Simulation summary

Zr2SSe2Te (P3m1) by BEEF-vdW -> volume of the unit cell (6 atoms) 172.1 Å³, volume per atom 28.68 Å³